RuNbO$_{4}$ (Cmmm), (010) surface plane by r2SCAN → workfunction 5.08 eV
P63/mmc Co(10-10) on Pnma SnSe(100) by r2SCAN+rVV10 (remark: this method failed a lab check: work of separation) → ideal work of separation 1.46 J m⁻²
AuSn$_{2}$Bi (Cmcm) by r2SCAN+rVV10 (remark: metallic, and in good metals electrons carry most of the heat) → bulk modulus divided by modulus of rigidity 5.35, v$_{l}$ 2.70 km/s, shear wave velocity 1.05 km/s, Debye-averaged speed of sound 1.19 km/s, T$_{D}$ 117 K, minimum lattice contribution to the thermal conductivity 0.29 W/(m·K)
BaGeAs$_{2}$ (C2/c) by r2SCAN+rVV10 → m*$_{DOS}$ (electrons) 0.79 m0, conduction band effective density of states N$_{c}$ at room temperature 1.8e+19 cm⁻³, CB1–CB2 separation 0.00 eV, effective hole mass 0.87 m0, DOS effective mass m*$_{DOS}$ (holes) 2.6 m0, valence band effective density of states N$_{v}$ at room temperature 1.1e+20 cm⁻³
Cu$_{4}$TeSe$_{5}$ (Pmmn), neutral Te vacancy ($\mathrm{V_{Te}}$), 40-atom cell, from the pure elements by PBEsol → formation energy E$_{f}$ 0.62 eV
Bi$_{2}$O$_{2}$Te (bismuth oxytelluride) (I4/mmm) by r2SCAN + SOC (remark: The undoped crystal's own electrons and holes change the coefficient by 10 μV/K or more up to 10²⁰ per cm³ at 300 K, up to 10²⁰ at 600 K and up to 10²⁰ at 900 K, and the second set's often at heavier doping and lower temperature too. Those values, of which some even have their sign reversed, hang on the overlap, and on giving electrons and holes the same relaxation time. r2SCAN can close a real gap. HSE06 gives these bands a gap of 0.05 eV) → relaxation-time-normalized electrical conductivity of the undoped crystal at room temperature 8.8 ×10¹⁸ per Ω m s, relaxation-time-normalized electrical conductivity of the undoped crystal at 600 K 15 ×10¹⁸ per Ω m s, relaxation-time-normalized electrical conductivity of the undoped crystal at 900 K 22 ×10¹⁸ per Ω m s
SbAs (P213) by r2SCAN+rVV10 → ρ 5.80 g/cm³, atomization energy per atom 2.89 eV atom⁻¹; vs experiment: SbAs (allemontite, R-3m): density 6 g/cm³
Sr$_{2}$CuI$_{6}$ (C2/m) by rVV10 → lowest q = 0 optical phonon frequency ν$_{opt}$ (minus sign if imaginary) -37.94 cm-1
In$_{6}$GaBi$_{2}$ (C2/m) by r2SCAN+rVV10 → interband ε$_{2}$ at 3 eV 9.7, interband ε$_{2}$ at 5 eV 2.1
β-silicon nitride, Zn interstitial migration, charge state 0 by HSE06 (remark: this method missed its lab check) → barrier height for migration in the [0 0 1] direction 0.02 eV
NpTaO5 (C2/c) by r2SCAN → E above hull 19 meV per atom, atomization energy per atom 7.00 eV atom⁻¹, ρ 8.49 g/cm³, formation enthalpy with spin-orbit coupling -3.227 eV atom⁻¹
1L-HfS$_{2}$ on a NiSi$_{2}$ (110) electrode by r2SCAN+rVV10 → unrelaxed work of adhesion 0.344 J m⁻², interfacial separation d$_{int}$ 3.14 angstrom, contact work function 4.96 eV, vacuum level shift on adding the 2D layer 0.247 eV
Li2TeO3 (C2/c) by r2SCAN+rVV10 → high-frequency edge of the phonon DOS 818 cm-1, zone-center wavenumber ν$_{LO}$ of the highest longitudinal mode 818 cm-1, DOS-weighted average phonon frequency ω$_{av}$ 384 cm-1, Debye temperature θ$_{D}$ from the average phonon frequency 737 K, width of the widest forbidden frequency range between phonon bands 125 cm-1, zero-point energy (ZPE) 71.4 meV per atom
Fe6Ge2Si (P-62m) by r2SCAN → formation enthalpy -0.08 eV atom⁻¹
CsCa(N$_{3}$)$_{3}$·H$_{2}$O (P$\bar{1}$) by r2SCAN → bulk modulus divided by modulus of rigidity 1.94, v$_{l}$ 3.44 km/s, shear wave velocity 1.90 km/s, Debye-averaged speed of sound 2.12 km/s, T$_{D}$ 255 K, minimum lattice contribution to the thermal conductivity 0.66 W/(m·K)
BiMnO$_{3}$ (bismuth manganite) (P2$_{1}$/c) by r2SCAN+U → m$_{e}$* 1.10 m0
LiNbO3-type magnesium metastannate, Mg-on-Sn antisite defect ($\mathrm{Mg_{Sn}}$) by r2SCAN with HSE06 band edges (remark: further charges may be stable) → ZPL of the conduction-band-to-defect transition (initial charge state -1) 2.03 eV, lattice reorganization energy λ (e⁻ capture, initial q = -1) 1.22 eV, average phonon energy for electron capture in charge state -1 57 meV, HR factor S, lower limit (e⁻ capture, charge state -1) 21.3, classical barrier for nonradiative electron capture in the -1 charge state 0.13 eV, peak emission energy E$_{em}$ for electron capture at charge -1 (if radiative) 0.80 eV
ZrOTe (P4/nmm) by r2SCAN + SOC (remark: The undoped crystal's own electrons and holes change the coefficient by 10 μV/K or more up to 10¹⁸ per cm³ at 600 K and up to 10¹⁹ at 900 K, and the second set's often at heavier doping and lower temperature too. Those values hang on the gap, and on giving electrons and holes the same relaxation time. r2SCAN usually makes a gap too narrow. HSE06 gives these bands a gap of 1.04 eV) → Seebeck coefficient S of the undoped material at 600 K 256 μV/K, Seebeck coefficient S of the undoped material at 900 K 214 μV/K
ScWMo4 (C2/m) by r2SCAN → DOS at E$_{F}$ with SOC 0.63 per eV per atom
BaRu(BO$_{3}$)$_{2}$ (R$\bar{3}$c) by r2SCAN → m$_{e}$* 4.90 m0
Y$_{3}$Zn$_{3}$In$_{2}$ (Cmcm) by r2SCAN → free-carrier plasma frequency 2.89 eV, r.m.s. Fermi speed 3.43 ×10⁵ m/s, resistivity–mean free path product (ρλ) 22.0 ×10⁻¹⁶ Ω m², smallest principal plasma frequency 2.43 eV, ω$_{p}$,max 3.34 eV, best-axis ρλ 16.6 ×10⁻¹⁶ Ω m²
YZrN$_{2}$ (R$\bar{3}$m) by revTPSS → ρ 6.59 g/cm³, electronic density of states at the Fermi level N(E$_{F}$) 0.23 per eV per atom
MnB$_{12}$H$_{12}$ (C2/m) by r2SCAN+rVV10 → hole eff. mass (b direction) 3.9 m0, a-axis hole effective mass 12 m0
MgAuO$_{2}$ (Cmmm), electron carriers by r2SCAN + SOC (remark: The undoped crystal's own electrons and holes change the coefficient by 10 μV/K or more up to 10²¹ per cm³ at 300 K, up to 10²¹ at 600 K and up to 10²¹ at 900 K, and the second set's often at heavier doping and lower temperature too. Those values, of which some even have their sign reversed, hang on the overlap, and on giving electrons and holes the same relaxation time. r2SCAN can close a real gap. HSE06 gives these bands a gap of 0.37 eV) → peak thermoelectric power factor per relaxation time at room temperature 11 ×10¹⁰ W/(m K² s), peak thermoelectric power factor per relaxation time at 600 K 6.4 ×10¹⁰ W/(m K² s), peak thermoelectric power factor per relaxation time at 900 K 0.80 ×10¹⁰ W/(m K² s)
MgIn (R-3m) by r2SCAN → formation enthalpy -0.12 eV atom⁻¹
InPdAu$_{6}$ (I4/mmm) by TM → mean density of states in a window of roughly ±0.2 eV centred on E$_{F}$ 0.311 states/eV per atom
Sr$_{2}$Pt$_{4}$ZnIn$_{3}$ (P$\bar{4}$m2) by r2SCAN → interband ε$_{2}$ at 0.5 eV 66, interband ε$_{2}$ at 0.75 eV 49, interband ε$_{2}$ at 1 eV 33, interband ε$_{2}$ at 1.25 eV 23, interband ε$_{2}$ at 1.5 eV 20, interband ε$_{2}$ at 2 eV 13
La$_{2}$SiO$_{5}$ (100) on a GeSe (100) substrate by r2SCAN+rVV10 with HSE06 band edges → valence band offset ΔE$_{v}$ (positive if lower in the substrate) -2.74 eV, conduction band offset ΔE$_{c}$ (positive if lower in the substrate) 2.17 eV
Pb$_{2}$Hf$_{7}$O$_{16}$ (R$\bar{3}$) by SevenNet-0 (machine-learned potential) (remark: without LO-TO splitting) → highest-frequency Γ mode without LO–TO splitting 751 cm-1
Au$_{3}$GeBi$_{2}$ (Imm2) by r2SCAN → asymmetry parameter of the electric field gradient at Ge 0.94, abs(C$_{Q}$) for Ge 4.09 MHz, Ge NQR frequency ν$_{NQR}$ (highest line) 0.630 MHz, V$_{zz}$(Bi) 13.7 ×10²¹ V/m², asymmetry parameter of the electric field gradient at Bi 0.06
NaAgMnI$_{4}$ (I$\bar{4}$) by r2SCAN+U+rVV10 → average Na Bader charge 0.86 e, average Ag Bader charge 0.33 e, average Mn Bader charge 1.16 e, average I Bader charge -0.59 e
Bi$_{2}$CdZrO$_{6}$ (R3) by r2SCAN → m$_{e}$* 0.87 m0